Computed values

Au5Li4 [I4/mmm] | GAM | unit-cell volume: 328.6 Å³ | number of atoms in the cell: 18
monoclinic Ba₂Sr₃Pd [C2/m, monoclinic] | DFT (PBEsol) (remark: doubtful: it relaxed to a cell whose proportions differ from the given one's by over 8%) | volume of the conventional unit cell: 567.7 Å³ | number of formula units Z: 2
rhombohedral ordered In₀.₅Ga₀.₅P [R-3m, rhombohedral] | HISS | unit-cell volume (hexagonal axes, 24 atoms): 545.4 Å³
rock-salt gallium(III) nitride | TPSS | unit cell volume: 76.86 Å³ | number of formula units Z: 4 | volume per atom: 9.607 Å³